Simulation summary

Calculations on A-Nd2O3(0001) on a monoclinic Ag2SiS3(10-1) substrate with r²SCAN+rVV10 with HSE06 band edges (remark: 4f levels left out) yield a valence band step from Ag2SiS3 to Nd2O3 of 0.00 eV and a conduction band step from Ag2SiS3 to Nd2O3 of 2.76 eV. Calculations on rhombohedral CaPtF6(01-12) on a chalcopyrite AgAlTe2(101) substrate with r²SCAN+rVV10 with HSE06 band edges yield a valence band step from AgAlTe2 to CaPtF6 of -3.07 eV and a conduction band step from AgAlTe2 to CaPtF6 of -0.39 eV.